LaCoGe (I41md); DFT-PBEsol (remark: without LO-TO splitting); ω_max(Γ) 264 cm⁻¹
CdScO(AsO4) (C2/c); DFT-HSE06; computed E_gap 3.8 eV
PbGe3 (R3m); PET-OMAD-S (machine-learned potential) (remark: without LO-TO splitting); ω_max(Γ) 254 cm⁻¹
BaScIn2 (P4/mmm); DFT-PBEsol; minimum optical phonon frequency ω_min at the Γ point (imaginary modes negative) 75.81 cm⁻¹
Na3Ta2BiO9 (P-3m1); DFT-r2SCAN; CBM effective mass 0.46 m₀
Sr3Ce2ZrP6 (C2/m); r2SCAN+rVV10; m_h* along b 0.78 m₀; m_h* along a 0.78 m₀; hole effective mass m_h* normal to the (001) plane 1.3 m₀
Pb4Mg2S3Se3 (C2/m), on the lattice of Pb4Cd2S3Se3; DFT-PBEsol; computed smallest valence-to-conduction band gap at the same k-point 0.654 eV
Ga2Si2O7 (P21/c); r2SCANh; formation energy per atom -2.6 eV/atom